First-principles data

r²SCAN gives trigonal C₄Mo₂TaW (space group P3m1) a cell volume V of 85.02 Å³ and a number of formula units Z of 1.

PET-MAD-S 1.6 (machine-learned potential) gives tetragonal GeHfO₄ (space group I4₁/a) a cell volume V (Z = 4) of 247.4 Å³.

r²SCAN gives cubic ordered Hg₀.₇₅Cd₀.₂₅Te (space group P-43m) a cell volume V of 283.7 Å³ and a number of atoms in the cell of 8.

PBE gives cubic AgCrSe₂ (space group Fd-3m) a cell volume V (64 atoms) of 1281 Å³.

r²SCAN predicts that tetragonal Mg₄SSe₂Te (space group I-42m) has a cell volume V of 430.2 Å³ and a number of formula units Z of 2.

PBEsol predicts that rhombohedral ordered MgS₀.₈Se₀.₂ (space group R3m) has a cell volume V (hexagonal axes, 30 atoms) of 697.4 Å³ and a volume per atom of 23.25 Å³.

HSE06 predicts that tetragonal Fe₂MnPt₉ (space group P4/mmm) (remark: not the ground state) has a cell volume V of 178.0 Å³ and a number of atoms in the cell of 12.

Stillinger-Weber (force field) gives CdZnTe2 (space group P63mc) a cell volume V (8 atoms) of 248.1 Å³.

PBE predicts that tetragonal CHfNV (space group P4/mmm) has a cell volume V (4 atoms) of 43.02 Å³ and a volume per atom of 10.76 Å³.

SevenNet-l3i5 (machine-learned potential) predicts that monoclinic Bi₂MgO₄ (space group C2/m) has a cell volume V (14 atoms) of 206.1 Å³.

PBEsol predicts that rhombohedral GeMg₂O₆Ti (space group R3) has a cell volume V (hexagonal axes, 30 atoms) of 300.0 Å³.

PBE+U predicts that monoclinic Cr₈FeMn₃O₁₆ (space group Cm) has a cell volume V (Z = 2) of 631.1 Å³.

r²SCAN+U gives NaCrTi2O6 (space group C2/c) a cell volume V of 492.8 Å³ and a number of formula units Z of 4.

rVV10 predicts that monoclinic C₆H₆F₈O₆ (space group C2/c) has a cell volume V (104 atoms) of 1063 Å³.

r²SCAN predicts that rhombohedral C₂VZr (space group R-3m) has a cell volume V (hexagonal axes, Z = 3) of 130.9 Å³ and a volume per atom of 10.90 Å³.

r²SCAN gives trigonal Nb₄O₁₅Sr₅ (space group P-3c1) a cell volume V (48 atoms) of 639.4 Å³.